Computed values

RuAg (space group P-6m2)
functional: RPBE
remark: another spin order may be lower
total magnetic moment: 1.21 μB per formula unit

orthorhombic AuPd₆Fe₂ (space group Fmmm)
functional: HSE06
remark: another spin order may be lower
total magnetic moment: 8.46 μB per formula unit

Co3PtSiGe (space group Pm)
functional: PBE
remark: another spin order may be lower
total magnetic moment: 1.91 μB per formula unit

orthorhombic MnCu₂SiSe₂Te₂ (space group Fmm2)
functional: LMBJ
remark: another spin order may be lower
total magnetic moment: 5.00 μB per formula unit